With r2SCAN meta-GGA, we obtain for Ir1 P1 Sr1 (space group P213, #198) a unit-cell volume of 255.0 Å³, a number of formula units Z of 4 and a volume per atom of 21.25 Å³.
With MACE-MPA-0 (machine-learned potential), we obtain for nickel metasilicate (NiSiO3) (space group R-3, #148) a unit cell volume (hexagonal axes, 30 atoms) of 272.0 Å³ and a volume per atom of 9.066 Å³.
Calculations on Bi2 Pt1 Zr6 (space group P-62m, #189) with OFR2 yield a unit cell volume (Z = 1) of 200.9 Å³.
Calculations on B3 Sc6 Sn2 (space group I4/mmm, #139) with r2SCAN meta-GGA yield a cell volume V of 415.1 Å³ and a number of atoms in the cell of 22.
With DFT (PBEsol), we obtain for CaPb3S4 (space group Pm-3m) a unit cell volume of 200.0 Å³ and a number of atoms in the cell of 8.
With r2SCAN meta-GGA, we obtain for L10 PdPt a unit-cell volume (Z = 1) of 30.19 Å³ and a volume per atom of 15.09 Å³.
Calculations on W2Mo2Ge3Si5 (space group P4mm) with SevenNet-l3i5 (machine-learned potential) yield a unit-cell volume (12 atoms) of 171.7 Å³.
Calculations on Ca1 Ga2 Te4 (space group Cccm, #66) with r²SCAN+rVV10 yield a unit-cell volume of 870.5 Å³ and a number of atoms in the cell of 28.